Simulation summary

At the r2SCAN+rVV10 level, K3As (tripotassium arsenide) (P63/mmc, No. 194) shows an n-type DOS effective mass of 0.16 m₀, a conduction-band effective DOS at 300 K of 1.6e+18 cm⁻³, an energy separation to the next conduction band of 2.34 eV, a hole mass of 4.0 m₀, a m_dh* of 13 m₀ and an effective DOS N_v (T = 300 K) of 1.2e+21 cm⁻³.

At the r2SCAN+rVV10 level, Cs3 Dy1 Tb2 Te6 (C2/m, No. 12) shows an n-type DOS effective mass of 1.2 m₀, a conduction-band effective DOS at 300 K of 3.2e+19 cm⁻³, an energy separation to the next conduction band of 0.29 eV, a hole mass of 0.52 m₀, a m_dh* of 1.1 m₀ and an effective DOS N_v (T = 300 K) of 2.8e+19 cm⁻³.

According to r2SCAN+rVV10, PuC10O2N2H10Cl4 (P-1, No. 2) has an n-type DOS effective mass of 17 m₀, a conduction-band effective DOS at 300 K of 1.8e+21 cm⁻³, an energy separation to the next conduction band of the same spin of 0.07 eV, an energy of the opposite-spin conduction band minimum above the CBM of 0.28 eV, a hole mass of 13 m₀ and a m_dh* of 6.4 m₀.

According to r²SCAN, Ge1 Li1 Pd1 Sc1 (F-43m, No. 216) has an n-type DOS effective mass of 3.1 m₀, a conduction-band effective DOS at 300 K of 1.4e+20 cm⁻³, an energy separation to the next conduction band of 1.01 eV, a hole mass of 0.35 m₀, a m_dh* of 2.0 m₀ and an effective DOS N_v (T = 300 K) of 7e+19 cm⁻³.

According to r2SCAN+U, Am1 Mn1 O6 Ra1 Sr1 (F-43m, No. 216) has an n-type DOS effective mass of 7.4 m₀, a conduction-band effective DOS at 300 K of 5.1e+20 cm⁻³, an energy separation to the next conduction band of the same spin of 0.07 eV, a hole mass of 0.44 m₀, a m_dh* of 2.2 m₀ and an effective DOS N_v (T = 300 K) of 7.9e+19 cm⁻³.

At the r²SCAN level, La2 N2 S1 (C2/c, No. 15) shows an n-type DOS effective mass of 0.61 m₀, a conduction-band effective DOS at 300 K of 1.2e+19 cm⁻³, an energy separation to the next conduction band of 0.54 eV, a hole mass of 0.74 m₀, a m_dh* of 2.6 m₀ and an effective DOS N_v (T = 300 K) of 1e+20 cm⁻³.

According to r²SCAN, Ag1 Cs2 F6 Hg1 (I4/mmm, No. 139) has an n-type DOS effective mass of 5.1 m₀, a conduction-band effective DOS at 300 K of 2.9e+20 cm⁻³, an energy separation to the next conduction band of the same spin of 2.12 eV, a hole mass of 2.0 m₀, a m_dh* of 3.6 m₀ and an effective DOS N_v (T = 300 K) of 1.7e+20 cm⁻³.

At the r²SCAN level, F7 K3 Sr1 (Cm, No. 8) shows an n-type DOS effective mass of 19 m₀, a conduction-band effective DOS at 300 K of 2.1e+21 cm⁻³, a hole mass of 45 m₀, a m_dh* of 32 m₀, an effective DOS N_v (T = 300 K) of 4.5e+21 cm⁻³ and an energy separation to the next valence band of the same spin of 0.08 eV.

According to r2SCAN+rVV10, C12H17NO4 (C2/c) has an n-type DOS effective mass of 14 m₀, a conduction-band effective DOS at 300 K of 1.3e+21 cm⁻³, an energy separation to the next conduction band of 0.00 eV, a hole mass of 27 m₀, a m_dh* of 21 m₀ and an effective DOS N_v (T = 300 K) of 2.3e+21 cm⁻³.

According to r2SCAN+rVV10, C5H14AsNO4 (P21, No. 4) has an n-type DOS effective mass of 1.3 m₀, a conduction-band effective DOS at 300 K of 3.7e+19 cm⁻³, an energy separation to the next conduction band of 1.29 eV, a hole mass of 20 m₀, a m_dh* of 12 m₀ and an effective DOS N_v (T = 300 K) of 1.1e+21 cm⁻³.

At the r2SCAN+rVV10 level, Br5 Cl2 Ge2 Rb3 (I4/mmm, No. 139) shows an n-type DOS effective mass of 0.87 m₀, a conduction-band effective DOS at 300 K of 2e+19 cm⁻³, an energy separation to the next conduction band of 0.00 eV, a hole mass of 0.13 m₀, a m_dh* of 0.40 m₀ and an effective DOS N_v (T = 300 K) of 6.4e+18 cm⁻³.

At the r2SCAN+rVV10 level, Bi1 Cs1 Ga1 H1 (P3m1, No. 156) shows an n-type DOS effective mass of 0.042 m₀, a conduction-band effective DOS at 300 K of 2.1e+17 cm⁻³, an energy separation to the next conduction band of 2.84 eV, a hole mass of 0.37 m₀, a m_dh* of 1.1 m₀ and an effective DOS N_v (T = 300 K) of 2.9e+19 cm⁻³.

At the r2SCAN+U+rVV10 level, Tl2VBr5Cl (I4mm) shows an n-type DOS effective mass of 2.5 m₀, a conduction-band effective DOS at 300 K of 9.8e+19 cm⁻³, an energy separation to the next conduction band of the same spin of 0.03 eV, a hole mass of 1.3 m₀, a m_dh* of 2.3 m₀ and an effective DOS N_v (T = 300 K) of 9e+19 cm⁻³.

According to r2SCAN+rVV10, C2H2KN5O2 (P21/c, No. 14) has an n-type DOS effective mass of 19 m₀, a conduction-band effective DOS at 300 K of 2.1e+21 cm⁻³, an energy separation to the next conduction band of 0.00 eV, a hole mass of 31 m₀, a m_dh* of 20 m₀ and an effective DOS N_v (T = 300 K) of 2.2e+21 cm⁻³.

According to r²SCAN, Ba2 Nb4 O18 Ti3 (P21/c, No. 14) has an n-type DOS effective mass of 1.6 m₀, a conduction-band effective DOS at 300 K of 4.9e+19 cm⁻³, an energy separation to the next conduction band of 0.16 eV, a hole mass of 12 m₀, a m_dh* of 13 m₀ and an effective DOS N_v (T = 300 K) of 1.2e+21 cm⁻³.

According to r2SCAN+rVV10, As4 Cs2 Si1 Zn3 (C222, No. 21) has an n-type DOS effective mass of 0.52 m₀, a conduction-band effective DOS at 300 K of 9.3e+18 cm⁻³, an energy separation to the next conduction band of 0.97 eV, a hole mass of 0.59 m₀, a m_dh* of 1.2 m₀ and an effective DOS N_v (T = 300 K) of 3.1e+19 cm⁻³.

At the r2SCAN+rVV10 level, Ca1 Pb1 S4 Sn2 (P2/m, No. 10) shows an n-type DOS effective mass of 0.20 m₀, a conduction-band effective DOS at 300 K of 2.2e+18 cm⁻³, an energy separation to the next conduction band of 0.25 eV, a hole mass of 0.087 m₀, a m_dh* of 0.084 m₀ and an effective DOS N_v (T = 300 K) of 6.1e+17 cm⁻³.

According to r²SCAN, I1 In1 O6 Sr1 (P-31c, No. 163) has an n-type DOS effective mass of 0.49 m₀, a conduction-band effective DOS at 300 K of 8.7e+18 cm⁻³, an energy separation to the next conduction band of 0.70 eV, a hole mass of 7.7 m₀, a m_dh* of 11 m₀ and an effective DOS N_v (T = 300 K) of 8.6e+20 cm⁻³.

According to r2SCAN+rVV10, C10H10N12NiO2 (P21/c, No. 14) has an n-type DOS effective mass of 2.6 m₀, a conduction-band effective DOS at 300 K of 1.1e+20 cm⁻³, an energy separation to the next conduction band of the same spin of 0.00 eV, an energy of the opposite-spin conduction band minimum above the CBM of 0.03 eV, a hole mass of 10 m₀ and a m_dh* of 7.7 m₀.

According to r²SCAN, Cm2Cl5 (C2/c, No. 15) has an n-type DOS effective mass of 18 m₀, a conduction-band effective DOS at 300 K of 2e+21 cm⁻³, an energy separation to the next conduction band of the same spin of 0.00 eV, an energy of the opposite-spin conduction band minimum above the CBM of 0.26 eV, a hole mass of 37 m₀ and a m_dh* of 13 m₀.

At the r²SCAN level, K3NaMo2O8 (P-3m1) shows an n-type DOS effective mass of 16 m₀, a conduction-band effective DOS at 300 K of 1.6e+21 cm⁻³, an energy separation to the next conduction band of 0.00 eV, a hole mass of 5.7 m₀, a m_dh* of 15 m₀ and an effective DOS N_v (T = 300 K) of 1.4e+21 cm⁻³.